Within r²SCAN+rVV10, half-Heusler ScNiSb(1 1 1) [#216] (nonmagnetic calculation) (remark: may be polar) is found to have a surface energy of 1.95 J/m².

tetragonal TiNbCuZnGa4(1 1 3) [#123] was studied in DFT (r2SCAN), where its surface energy equals 1.58 J/m².

Within DFT (r2SCAN), tetragonal AgGaGe2P4(2 1 1) [#121] is found to have a surface energy of 0.69 J/m².

Within PET-MAD-S 1.6 (machine-learned potential), cubic LiMgPdSn(1 1 0) [#216] (6.8 Å thick) is found to have a surface energy of 0.95 J/m².